Calculations on Ag1 Cr1 Ti2 in P4/mmm (in the unit cell of Zr2CrAg) with WC (remark: doubtful) yield a mean Fermi velocity ⟨vF⟩ of 2.510 10⁵ m/s.